Computed values

| compound | functional | remark | result |
|---|---|---|---|
| HfO2 covered by largely disordered CaW, interfacial oxygen 2 nm⁻² | r2SCAN | a learned potential made the glass | work function of the metal surface exposed by separating the interface 2.827 eV; ideal work of separation with unrelaxed surfaces 3.355 J/m² |
| largely disordered SrW on amorphous HfO2 with 2 O/nm² between them | r2SCAN | a learned potential made the glass | work function of the metal surface exposed by separating the interface 2.724 eV; ideal work of separation with unrelaxed surfaces 2.988 J/m² |
| largely disordered AlTl on amorphous ZrO2 with 7 O/nm² between them | r2SCAN | a learned potential made the glass | work function of the metal surface exposed by separating the interface 4.841 eV |